First-principles data

| Compound | Space group | Case | Method | Total energy per atom referenced to zero strain [meV atom⁻¹] | Average in-plane stress (σ_xx + σ_yy)/2 (tensile > 0) [GPa] |
|---|---|---|---|---|---|
| FrCsAt2 | #123 | (001) biaxial strain, ε = +0.8% | PBEsol | 0.492 | 0.195 |